1. Rh₄Ni in I4/m: HSE06 lowest ω_opt(Γ) (< 0 if imaginary) 133.6 cm^-1
2. In₃Al₃P₅Bi in P3m1: PET-MAD-S 1.6 (machine-learned potential) lowest ω_opt(Γ) (< 0 if imaginary) 24.57 cm^-1
3. Ag₂CdSiS₂Se₂ in Fmm2: r2SCAN lowest ω_opt(Γ) (< 0 if imaginary) 30.79 cm^-1, average κL at 300 K 0.612 W m-1 K-1, directionally averaged lattice thermal conductivity at 300 K without isotope scattering 0.618 W m-1 K-1
4. CoPt8 in I4/mmm, at 5 GPa: MEAM (force field) lowest ω_opt(Γ) (< 0 if imaginary) 106.2 cm^-1
5. ScAu₂Sb in P4/mmm: PET-OMAD-S (machine-learned potential) lowest ω_opt(Γ) (< 0 if imaginary) 30.17 cm^-1
6. CaMgZn2Al in I-4m2, +0.75% biaxial strain in the (001) plane: r2SCAN lowest ω_opt(Γ) (< 0 if imaginary) 104.9 cm^-1
7. Sb₄N₆O in Pnnm: r²SCAN+D4 lowest ω_opt(Γ) (< 0 if imaginary) -28.54 cm^-1, direction-averaged optical dielectric constant 4.449, direction-averaged n(0) 2.109
8. TaNbWMo in P4mm: HSE06 lowest ω_opt(Γ) (< 0 if imaginary) 119.2 cm^-1
9. RbKZnO₂ in I4mm: LDA lowest ω_opt(Γ) (< 0 if imaginary) 68.92 cm^-1
10. Mn7Pd in Im-3m: PET-OMat-S (machine-learned potential) lowest ω_opt(Γ) (< 0 if imaginary) -77.30 cm^-1
11. 9R-barium metasilicate, -4.5% uniaxial strain along [1-100], other dimensions held: r²SCAN+D4 lowest ω_opt(Γ) (< 0 if imaginary) 120.0 cm^-1, direction-averaged optical dielectric constant 3.699, direction-averaged n(0) 1.923; vs experimental value: unstrained BaSiO3 (P212121): refractive index = 1.67
12. CsIn2 in Imma: HSE06 lowest ω_opt(Γ) (< 0 if imaginary) 26.31 cm^-1
13. TlTeS in P1: r2SCAN lowest ω_opt(Γ) (< 0 if imaginary) 33.23 cm^-1
14. ZrNi₂Si₂ in I4/mmm, -2.25% biaxial strain in the (110) plane, other dimensions held: HSE06 lowest ω_opt(Γ) (< 0 if imaginary) 182.8 cm^-1
15. Ni₄Ga₃Ge in P4/mmm: PBEsol lowest ω_opt(Γ) (< 0 if imaginary) 66.59 cm^-1
16. SrAgCu2Sb2 in P-3m1: PBEsol lowest ω_opt(Γ) (< 0 if imaginary) 67.51 cm^-1
17. Cu3Au-type TaIr₃, at 2 GPa: PET-OMAD-S (machine-learned potential) lowest ω_opt(Γ) (< 0 if imaginary) 139.0 cm^-1
18. MoAl₅ in Amm2: EAM (force field) lowest ω_opt(Γ) (< 0 if imaginary) 63.04 cm^-1
19. AgGa₃As₂Se₂ in P4̄m2, +2.4% biaxial strain in the (110) plane: r2SCAN lowest ω_opt(Γ) (< 0 if imaginary) 31.03 cm^-1
20. Sc4InGaN2 in P-6m2: PET-OMat-S (machine-learned potential) lowest ω_opt(Γ) (< 0 if imaginary) 66.17 cm^-1
21. ZrSi3C4 in P-4m2: GFN1-xTB (tight binding) lowest ω_opt(Γ) (< 0 if imaginary) 97.60 cm^-1
22. GeSn₃O₈ in Pmmm: r2SCAN lowest ω_opt(Γ) (< 0 if imaginary) 89.93 cm^-1, average κL at 300 K 20.78 W m-1 K-1, directionally averaged lattice thermal conductivity at 300 K without isotope scattering 21.45 W m-1 K-1
23. CdMg₂OTe₂ in C222: PBEsol lowest ω_opt(Γ) (< 0 if imaginary) 15.40 cm^-1
24. Zn₃SeTe₂ in I4̄m2: r2SCAN lowest ω_opt(Γ) (< 0 if imaginary) 54.92 cm^-1